Within r²SCAN, ZnLaSn [I4/mmm] is found to have a conventional cell volume (Z = 4) of 317.5 Å³ and a volume per atom of 26.46 Å³.
Within MACE-MPA-0 (machine-learned potential), GeSiO4 [P21] is found to have a conventional cell volume of 190.4 Å³ and a number of formula units Z of 2.
Within GGA-PBEsol, Co7Ni [I4/mmm, tetragonal] (remark: doubtful: it relaxed to a cell whose proportions differ from the given one's by over 8%) is found to have a conventional cell volume (16 atoms) of 168.5 Å³ and a volume per atom of 10.53 Å³.
MgBr2 [R-3m, rhombohedral] was studied in r²SCAN+D3(BJ), where its conventional cell volume (hexagonal axes, Z = 3) equals 237.7 Å³ and its volume per atom equals 26.42 Å³.